{"compound": "Y4AsP2", "space_group": "Cmcm, orthorhombic", "method": "r2SCAN", "nearest-neighbour bond length d(Y–P) [Å]": 2.72, "nearest-neighbour bond length d(Y–As) [Å]": 2.86}